LuVO4 (100)/Ca2GeO4 (101) interface | r2SCAN+rVV10 | work of separation W_sep: 1.25 J m⁻² | shortest nearest-neighbour distance across the interface: 2.18 Å | interface dipole potential: 2.79 eV
InPt2Ho (P63/mmc, No. 194) | r2SCAN | V_zz(In): 16.2 ×10²¹ V/m² | EFG asymmetry parameter η at the In site: 0.00 | magnitude of e²qQ/h at the In site: 303 MHz | maximum indium nuclear quadrupole resonance (NQR) frequency: 50.5 MHz
Cd4HgTe5 (R3m, No. 160) | r2SCAN+rVV10 | E_form: -0.44 eV atom⁻¹
LaZn2In (Pmma) | r2SCAN | volume: 22.3 Å3/atom